DFT results

1. tetragonal Hf$_{2}$N$_{2}$O (space group I4/mmm, tetragonal): PET-OMAD-S (machine-learned potential) frequency of the lowest Γ-point optical mode (negative values denote imaginary frequencies) 165.7 cm⁻¹, mean coefficient of linear thermal expansion at T = 300 K 0.538 ppm/K, Grüneisen parameter at 300 K 0.144, isobaric heat capacity C$_{p}$ at T = 300 K 94.50 J/(mol K), S_298.15 107.90 J/(mol K)
2. rocksaline MgMoN$_{2}$, at 6 GPa: PET-OMAD-S (machine-learned potential) frequency of the lowest Γ-point optical mode (negative values denote imaginary frequencies) 129.8 cm⁻¹, mean coefficient of linear thermal expansion at T = 300 K 4.914 ppm/K, α$_{⊥c}$(300 K) 4.198 ppm/K, c-axis coefficient of thermal expansion (CTE) at 300 K 6.346 ppm/K, Grüneisen parameter at 300 K 1.424, isobaric heat capacity C$_{p}$ at T = 300 K 65.84 J/(mol K)
3. tetragonal Cd$_{2}$HgZnTe$_{4}$ (space group P-4m2, tetragonal): GGA-PBEsol frequency of the lowest Γ-point optical mode (negative values denote imaginary frequencies) 22.39 cm⁻¹, mean coefficient of linear thermal expansion at T = 300 K 6.084 ppm/K, Grüneisen parameter at 300 K 0.642, isobaric heat capacity C$_{p}$ at T = 300 K 195.28 J/(mol K), S_298.15 378.88 J/(mol K)
4. tetragonal In$_{2}$GaAl$_{2}$P$_{5}$ (space group I-4m2, tetragonal): PET-OMAD-S (machine-learned potential) frequency of the lowest Γ-point optical mode (negative values denote imaginary frequencies) 54.49 cm⁻¹, mean coefficient of linear thermal expansion at T = 300 K 3.045 ppm/K, Grüneisen parameter at 300 K 0.417, isobaric heat capacity C$_{p}$ at T = 300 K 218.3 J/(mol K), S_298.15 281.0 J/(mol K)
5. cubic Y$_{2}$CuGa (space group Fm-3m, cubic): PET-OMAD-S (machine-learned potential) frequency of the lowest Γ-point optical mode (negative values denote imaginary frequencies) 72.85 cm⁻¹, mean coefficient of linear thermal expansion at T = 300 K 14.86 ppm/K, Grüneisen parameter at 300 K 1.560, isobaric heat capacity C$_{p}$ at T = 300 K 99.16 J/(mol K), S_298.15 172.84 J/(mol K)
6. trigonal Cu$_{2}$Al$_{3}$ (space group P-3m1, trigonal): PET-OMAD-S (machine-learned potential) frequency of the lowest Γ-point optical mode (negative values denote imaginary frequencies) 127.8 cm⁻¹, mean coefficient of linear thermal expansion at T = 300 K 17.19 ppm/K, α$_{⊥c}$(300 K) 19.01 ppm/K, c-axis coefficient of thermal expansion (CTE) at 300 K 13.55 ppm/K, Grüneisen parameter at 300 K 2.107, isobaric heat capacity C$_{p}$ at T = 300 K 116.80 J/(mol K)
7. rhombohedral AlSiP (space group R3m, rhombohedral): r²SCAN frequency of the lowest Γ-point optical mode (negative values denote imaginary frequencies) 98.83 cm⁻¹, mean coefficient of linear thermal expansion at T = 300 K 3.406 ppm/K, Grüneisen parameter at 300 K 0.566, isobaric heat capacity C$_{p}$ at T = 300 K 60.93 J/(mol K), S_298.15 58.50 J/(mol K)
8. Hf3Ga (space group Pm-3n): GGA-PBEsol frequency of the lowest Γ-point optical mode (negative values denote imaginary frequencies) 89.40 cm⁻¹, mean coefficient of linear thermal expansion at T = 300 K 9.485 ppm/K, Grüneisen parameter at 300 K 1.616, isobaric heat capacity C$_{p}$ at T = 300 K 100.68 J/(mol K), S_298.15 166.80 J/(mol K)
9. rhombohedral CaLaAsTe (space group R3m, rhombohedral): PET-OMAD-S (machine-learned potential) frequency of the lowest Γ-point optical mode (negative values denote imaginary frequencies) 89.25 cm⁻¹, mean coefficient of linear thermal expansion at T = 300 K 14.01 ppm/K, α$_{⊥c}$(300 K) 1.112 ppm/K, c-axis coefficient of thermal expansion (CTE) at 300 K 39.81 ppm/K, Grüneisen parameter at 300 K 1.371, isobaric heat capacity C$_{p}$ at T = 300 K 98.48 J/(mol K)
10. tetragonal ordered In$_{0.75}$Ga$_{0.25}$Sb (space group I-42m, tetragonal): GGA-PBEsol frequency of the lowest Γ-point optical mode (negative values denote imaginary frequencies) 38.06 cm⁻¹, mean coefficient of linear thermal expansion at T = 300 K 4.978 ppm/K, Grüneisen parameter at 300 K 0.551, isobaric heat capacity C$_{p}$ at T = 300 K 48.32 J/(mol K), S_298.15 86.50 J/(mol K)
11. stannite Cu$_{2}$ZnSiSe$_{4}$: PET-OMAD-S (machine-learned potential) frequency of the lowest Γ-point optical mode (negative values denote imaginary frequencies) 64.31 cm⁻¹, mean coefficient of linear thermal expansion at T = 300 K 7.510 ppm/K, Grüneisen parameter at 300 K 0.861, isobaric heat capacity C$_{p}$ at T = 300 K 186.72 J/(mol K), S_298.15 279.36 J/(mol K)
12. cubic ordered NbW$_{0.5}$Mo$_{0.5}$ (space group F-43m, cubic): GGA-PBEsol frequency of the lowest Γ-point optical mode (negative values denote imaginary frequencies) 181.5 cm⁻¹, mean coefficient of linear thermal expansion at T = 300 K 5.426 ppm/K, Grüneisen parameter at 300 K 1.651, isobaric heat capacity C$_{p}$ at T = 300 K 47.84 J/(mol K), S_298.15 60.60 J/(mol K)
13. InAl4N5 (space group Imm2): PET-OMAD-S (machine-learned potential) frequency of the lowest Γ-point optical mode (negative values denote imaginary frequencies) 117.9 cm⁻¹, mean coefficient of linear thermal expansion at T = 300 K 3.231 ppm/K, Grüneisen parameter at 300 K 0.729, isobaric heat capacity C$_{p}$ at T = 300 K 164.2 J/(mol K), S_298.15 133.4 J/(mol K)
14. RuAl3 (space group Pm-3n): r²SCAN frequency of the lowest Γ-point optical mode (negative values denote imaginary frequencies) 144.3 cm⁻¹, mean coefficient of linear thermal expansion at T = 300 K 11.06 ppm/K, Grüneisen parameter at 300 K 2.039, isobaric heat capacity C$_{p}$ at T = 300 K 90.80 J/(mol K), S_298.15 104.60 J/(mol K)
15. Bf-TiB: GGA-PBEsol frequency of the lowest Γ-point optical mode (negative values denote imaginary frequencies) 313.8 cm⁻¹, mean coefficient of linear thermal expansion at T = 300 K 5.610 ppm/K, Grüneisen parameter at 300 K 1.277, isobaric heat capacity C$_{p}$ at T = 300 K 36.10 J/(mol K), S_298.15 27.58 J/(mol K); vs measured: TiB (Pnma): linear thermal expansion coefficient 8.6 10⁻⁶/K, standard entropy 24.24 J/(mol K) (298 K)
16. tetragonal TaPd (space group P4/nmm, tetragonal): r²SCAN frequency of the lowest Γ-point optical mode (negative values denote imaginary frequencies) 132.2 cm⁻¹, mean coefficient of linear thermal expansion at T = 300 K 7.296 ppm/K, Grüneisen parameter at 300 K 1.966, isobaric heat capacity C$_{p}$ at T = 300 K 49.34 J/(mol K), S_298.15 74.66 J/(mol K)
17. monoclinic InTaO$_{4}$: PET-OMAD-S (machine-learned potential) frequency of the lowest Γ-point optical mode (negative values denote imaginary frequencies) 105.2 cm⁻¹, mean coefficient of linear thermal expansion at T = 300 K 3.647 ppm/K, Grüneisen parameter at 300 K 0.731, isobaric heat capacity C$_{p}$ at T = 300 K 115.02 J/(mol K), S_298.15 118.68 J/(mol K)
18. tetragonal MgHgSi$_{2}$P$_{4}$ (space group I-4, tetragonal): PET-OMAD-S (machine-learned potential) frequency of the lowest Γ-point optical mode (negative values denote imaginary frequencies) 64.78 cm⁻¹, mean coefficient of linear thermal expansion at T = 300 K 4.465 ppm/K, Grüneisen parameter at 300 K 0.622, isobaric heat capacity C$_{p}$ at T = 300 K 169.76 J/(mol K), S_298.15 208.40 J/(mol K)
19. MgCd2S2Se (space group I-4m2): GGA-PBEsol frequency of the lowest Γ-point optical mode (negative values denote imaginary frequencies) 47.77 cm⁻¹, mean coefficient of linear thermal expansion at T = 300 K 4.126 ppm/K, Grüneisen parameter at 300 K 0.460, isobaric heat capacity C$_{p}$ at T = 300 K 138.72 J/(mol K), S_298.15 210.48 J/(mol K)
20. CdSnP$_{2}$ chalcopyrite: GGA-PBEsol frequency of the lowest Γ-point optical mode (negative values denote imaginary frequencies) 56.41 cm⁻¹, mean coefficient of linear thermal expansion at T = 300 K 4.485 ppm/K, Grüneisen parameter at 300 K 0.582, isobaric heat capacity C$_{p}$ at T = 300 K 90.96 J/(mol K), S_298.15 133.12 J/(mol K); vs measured: standard entropy 150.7 J/(mol K)
21. trigonal Ti$_{2}$C (space group R-3m, rhombohedral): r²SCAN frequency of the lowest Γ-point optical mode (negative values denote imaginary frequencies) 265.9 cm⁻¹, mean coefficient of linear thermal expansion at T = 300 K 4.936 ppm/K, Grüneisen parameter at 300 K 0.855, isobaric heat capacity C$_{p}$ at T = 300 K 58.59 J/(mol K), S_298.15 53.22 J/(mol K)
22. L10 VRh: GGA-PBEsol frequency of the lowest Γ-point optical mode (negative values denote imaginary frequencies) 178.3 cm⁻¹, mean coefficient of linear thermal expansion at T = 300 K 8.861 ppm/K, Grüneisen parameter at 300 K 2.273, isobaric heat capacity C$_{p}$ at T = 300 K 49.06 J/(mol K), S_298.15 64.56 J/(mol K)
23. cubic Ca$_{2}$AuP (space group Fm-3m, cubic): r²SCAN frequency of the lowest Γ-point optical mode (negative values denote imaginary frequencies) 85.06 cm⁻¹, mean coefficient of linear thermal expansion at T = 300 K 17.36 ppm/K, Grüneisen parameter at 300 K 1.757, isobaric heat capacity C$_{p}$ at T = 300 K 98.24 J/(mol K), S_298.15 158.48 J/(mol K)
24. hexagonal TiVC$_{2}$ (space group P-6m2, hexagonal): PET-OMAD-S (machine-learned potential) frequency of the lowest Γ-point optical mode (negative values denote imaginary frequencies) 292.3 cm⁻¹, mean coefficient of linear thermal expansion at T = 300 K 5.028 ppm/K, α$_{⊥c}$(300 K) 5.061 ppm/K, c-axis coefficient of thermal expansion (CTE) at 300 K 4.960 ppm/K, Grüneisen parameter at 300 K 1.286, isobaric heat capacity C$_{p}$ at T = 300 K 69.16 J/(mol K)